Simulation summary

crystal	symmetry	method	remark	result
Hf2ZrO6	P42/mnm	PBE	-	magnetic moment 0.00 μB/formula unit
W2CuAl5	P-4m2	r²SCAN	-	net moment per formula unit 0.00 μB
pyrochlore Hg2Ni2OF6	-	r²SCAN+U	-	magnetic moment 0.00 μB/formula unit
Ti2Os3Si	P-3m1, trigonal	r²SCAN	-	total spin moment 0.00 μB/formula unit
Rb2Tl4O7	P-31m	r²SCAN	-	total magnetic moment per formula unit 0.00 μB
VOF	P213, cubic	PBE	-	total spin moment per formula unit 2.00 μB
CeCo2Be2B4	Immm	PBE	-	total spin moment 0.00 μB/formula unit
As2Se2S	C2/m, monoclinic	rev-vdW-DF2	-	magnetic moment per formula unit 0.00 μB
PtGe2S	P21/c, monoclinic	r²SCAN	-	net moment 0.00 μB/formula unit
Na5(C2)(CN)(CN2)	Imm2	r²SCAN	-	net moment per formula unit 0.00 μB
MgSnSiO5	Pnma	r²SCAN+rVV10	-	net magnetic moment 0.00 μB per formula unit
PdAlTe2	R-3m, rhombohedral	r²SCAN+rVV10	-	total spin moment per formula unit 0.00 μB
ZrTiC	Imma, orthorhombic	r²SCAN	-	net magnetic moment 0.00 μB per formula unit
Sc3Hf2B4N3	R-3m, rhombohedral	r²SCAN	-	magnetic moment per formula unit 0.00 μB
FeGa8(BF3)(BF4)7	P1, triclinic	r²SCAN	the magnetic order is undecided	magnetic moment 3.00 μB per formula unit
Sc4AsSe3	P-3m1, trigonal	r²SCAN	-	magnetic moment per formula unit 0.00 μB